Ag1 Na1 P1 Rb1 (space group P2₁/m, #11) by r2SCAN+rVV10 -> conventional cell volume 218.0 Å³, number of formula units Z 2
Co1 Sc2 Zr1 (space group Pnma, #62) by DFT-PBEsol -> conventional cell volume (16 atoms) 310.6 Å³
Cs1 Mn1 Se2 (space group I-42d, #122) by DFT (r2SCAN) -> conventional cell volume (Z = 4) 524.0 Å³
YSc2Se3 (space group P-3m1) by DFT (r2SCAN) -> conventional cell volume 129.1 Å³, number of atoms in the cell 6, volume per atom 21.52 Å³
Ba2(BO3)Br (space group P-3m1) by DFT (r2SCAN) -> conventional cell volume 293.4 Å³, number of atoms in the cell 14
Au1 Cu3 Ho2 Si4 (space group P-4m2, #115) by DFT (r2SCAN) -> conventional cell volume 160.7 Å³, number of atoms in the cell 10
Cl1 Mn2 N1 (space group R-3m, #166) by DFT-PBE -> conventional cell volume (hexagonal axes) 163.3 Å³, number of formula units Z 3, volume per atom 13.61 Å³
B4 Cr4 Fe1 Mn1 (space group P4/m, #83) by DFT-PBEsol -> conventional cell volume 85.47 Å³, number of formula units Z 1
zirconium disulphide (ZrS₂) (space group Fm-3m, #225) by PET-OMAD-S (machine-learned potential) -> conventional cell volume (Z = 4) 235.3 Å³
Au3 Co3 In2 (space group Pm, #6) by DFT-PBEsol -> conventional cell volume (8 atoms) 122.3 Å³
Ca1 O1 S1 Sr1 (space group I4₁md, #109) by DFT (r2SCAN) -> conventional cell volume (Z = 4) 332.3 Å³
Ba1 Ir6 Si4 Ta1 (space group P6/mmm, #191) by DFT-PBEsol -> conventional cell volume 193.7 Å³, number of formula units Z 1
Zr5In3 (space group Cmmm) by PET-OMat-S (machine-learned potential) -> conventional cell volume 359.3 Å³, number of formula units Z 2
F6 Mg1 Ni1 Pd1 (space group P4₂nm, #102) by r2SCAN+U -> conventional cell volume 216.2 Å³, number of formula units Z 2, volume per atom 12.01 Å³
ZrSi2-type titanium digermanide by DFT-PBE -> conventional cell volume 196.7 Å³, number of formula units Z 4
Rb4AuI2Cl (space group P2/m) by DFT (r2SCAN) -> conventional cell volume 357.2 Å³, number of formula units Z 1
Mg1 Pb2 S4 Zn1 (space group I-4, #82) by hybrid DFT (HSE06) -> conventional cell volume 438.3 Å³, number of atoms in the cell 16, volume per atom 27.40 Å³
As2 Nb3 Rh2 (space group Pbam, #55) by r2SCAN+rVV10 -> conventional cell volume 224.4 Å³, number of formula units Z 2
Bi1 Na1 O2 (space group C2/c, #15) by MACE-MPA-0 (machine-learned potential) -> conventional cell volume (Z = 4) 255.3 Å³
La1 Ru1 Si3 (space group I4mm, #107) by DFT-PBEsol -> conventional cell volume (Z = 2) 177.1 Å³
Rb2VF4 (space group I4/mmm) by LC-ωPBE -> conventional cell volume 245.8 Å³, number of formula units Z 2
O5 Ta1 V1 (space group Cmcm, #63) by DFT-PBEsol -> conventional cell volume (28 atoms) 444.1 Å³, volume per atom 15.86 Å³
Al1 Ba1 La1 O4 (space group Imma, #74) by SevenNet-0 (machine-learned potential) -> conventional cell volume (28 atoms) 456.6 Å³
Ge2 Pb1 Si1 (space group R3m, #160) by DFT-PBE -> conventional cell volume (hexagonal axes, Z = 3) 329.8 Å³